Simulation summary

a learned potential, in random cells that it relaxed and DFT didn't predicts that Mg3Rh4Al (Im-3m, no. 229) (pair: Al Mg) has an ordering energy ΔE_ord from a machine-learned interatomic potential, in cells optimised with that potential and not with DFT of -4 meV per atom.